Computed values

Q: What does HSE03+SOC give for Ta2RuCN2 in Pm?
A: The cell volume is 67.65 Å³ and the number of atoms in the cell is 6.

Task: estimate the SevenNet-l3i5 (machine-learned potential) result for MoHf8 in I4/mmm, #139.
Answer: cell volume V 391.6 Å³ and number of formula units Z 2

Task: estimate the r²SCAN+rVV10 result for KSe in Immm, #71.
Answer: volume of the unit cell (8 atoms) 285.8 Å³

Q: What does r2SCAN meta-GGA give for TaAuAg in P4/nmm?
A: The cell volume is 104.6 Å³ and the number of atoms in the cell is 6.

Task: estimate the r2SCAN meta-GGA result for fergusonite NbYO4 in C2/c, #15.
Answer: cell volume 295.4 Å³ and number of atoms in the cell 24

Task: estimate the r2SCAN meta-GGA result for Re2CaN4 in Pnnm, #58.
Answer: volume of the unit cell 167.0 Å³, number of atoms in the cell 14 and volume per atom 11.93 Å³

Q: What does r²SCAN+D3(BJ) give for H4CdZnO4 in P2/m, #10?
A: The unit cell volume (10 atoms) is 88.09 Å³ and the volume per atom is 8.809 Å³.

Q: What does PET-OMat-S (machine-learned potential) give for AlAu6MgBa2 in R-3m, #166?
A: The unit cell volume (hexagonal axes, 30 atoms) is 774.2 Å³.

Q: What does CHGNet 0.3.0 (machine-learned potential) give for Lu2O3 in R-3, #148?
A: The unit cell volume (hexagonal axes, 30 atoms) is 433.3 Å³.

Task: estimate the rSCAN result for wurtzite HgS.
Answer: volume of the conventional unit cell (Z = 2) 105.1 Å³

Q: What does DFT (PBEsol) give for NiPtCoFe5 in P4/mmm, #123?
A: The conventional cell volume is 92.81 Å³ and the number of formula units Z is 1.

Q: What does r2SCAN meta-GGA give for Sr7GeTa32O88 in P312, #149?
A: The conventional cell volume is 1674 Å³, the number of atoms in the cell is 128 and the volume per atom is 13.08 Å³.

Task: estimate the LAK result for CaNi2GaSi in I4mm.
Answer: unit-cell volume 164.2 Å³ and number of atoms in the cell 10

Task: estimate the r²SCAN+U result for Ti5Sr5O13 in P-1, #2.
Answer: cell volume V 303.1 Å³ and number of formula units Z 1

Task: estimate the HSE06 hybrid DFT result for TlAgTi4P6O24 in R-3, #148.
Answer: unit-cell volume (hexagonal axes, Z = 3) 1399 Å³ and volume per atom 12.95 Å³

Q: What does DFT (PBEsol) give for NbLuO4 in F-43m, #216?
A: The unit cell volume (24 atoms) is 736.6 Å³ and the volume per atom is 30.69 Å³.